At the DFT-PBEsol level, CaYAu2Ga4 (space group Amm2) shows a unit-cell volume of 300.4 Å³, a number of formula units Z of 2 and a volume per atom of 18.78 Å³.
According to hybrid DFT (HSE06), LuHfNO2 (space group I212121) has a unit-cell volume (Z = 4) of 255.0 Å³.